Calculated properties

compound & space group & system & functional & remark & result \\
\hline
SmRu2P2 & I4/mmm & - & DFT (r2SCAN) & metallic, and in good metals electrons carry most of the heat & ratio of bulk modulus to shear modulus 1.51; longitudinal acoustic velocity 5.78 km s⁻¹; shear sound velocity 3.43 km s⁻¹; v$_{m}$ 3.80 km s⁻¹; T$_{D}$ 449 K; κ$_{L}$,min 1.1 W/m-K \\
rhombohedral Sc$_{4}$Ni$_{2}$Ir & R-3m & - & DFT (r2SCAN) & - & formation enthalpy -0.6 eV per atom \\
cuspidine (Ca$_{4}$Si$_{2}$O$_{7}$F$_{2}$) & - & lanthanum substitutional on calcium, 4e position (0.03, 0.08, 0.32), grown under conditions most conducive to this defect & r²SCAN with HSE06 band edges & further charges may be stable & formation energy with the Fermi level at midgap -0.92 eV \\
monoclinic Tl$_{2}$Cu$_{2}$HfS$_{4}$ & C2/m & - & DFT (r2SCAN) & - & zz component of the Tl electric-field-gradient tensor in its principal axis system -5.78 ×10²¹ V/m²; η$_{Q}$(Tl) 0.07; zz component of the Cu electric-field-gradient tensor in its principal axis system 1.07 ×10²¹ V/m²; η$_{Q}$(Cu) 0.66; unsigned quadrupole coupling constant (QCC) of Cu 5.67 MHz; highest Cu NQR frequency 3.03 MHz \\
LiYW2O8 & P2/c & (100) surface, ending in half a plane of Li over O & DFT (r2SCAN) & - & calculated forbidden gap width at the crystal surface 4.05 eV \\
trigonal NaBiMnCl$_{6}$ & P-31c & - & r²SCAN+U+rVV10 & - & splitting between the top valence band and the next same-spin band 0.00 eV \\
triclinic SrBi$_{2}$B$_{4}$O$_{10}$ & P-1 & electrons in the conduction band & HSE06 with spin–orbit coupling & The electrons are so heavy that they may hop rather than move in bands, which the calculation assumes & Seebeck coefficient at 600 K and a carrier concentration of 1e+18 cm⁻³ -724 uV/K; Seebeck coefficient at 600 K and a carrier concentration of 1e+19 cm⁻³ -526 uV/K; Seebeck coefficient at 600 K and a carrier concentration of 1e+20 cm⁻³ -326 uV/K; Seebeck coefficient at 600 K and a carrier concentration of 1e+21 cm⁻³ -120 uV/K \\
orthorhombic SnPb$_{3}$C$_{2}$Ge$_{2}$ & Pmm2 & - & optB88-vdW & - & DOS near E$_{F}$ (about ±0.2 eV) 0.284 states/eV per atom \\
CaMgCd4 & C2/m & - & DFT (r2SCAN) & - & reflectivity at 450 nm 75 %; reflectivity at 550 nm 74 %; reflectivity at 633 nm 73 %; reflectivity at 650 nm 73 % \\
hexagonal Nb$_{3}$VSe$_{6}$ & P6$_{3}$22 & - & DFT (r2SCAN) & - & magnetic moment 0.2 μB per atom \\
orthorhombic Y$_{2}$CuInS$_{4}$ & Cmcm & - & DFT (r2SCAN) & - & stiffness matrix element C$_{44}$ 24.3 GPa; stiffness matrix element C$_{55}$ 30.2 GPa; stiffness matrix element C$_{66}$ 41.5 GPa \\
orthorhombic In$_{2}$CrSe$_{4}$ & Imma & - & r²SCAN+rVV10 & - & stiffness matrix element C$_{44}$ 28.4 GPa; stiffness matrix element C$_{55}$ 28.7 GPa; stiffness matrix element C$_{66}$ 7.0 GPa \\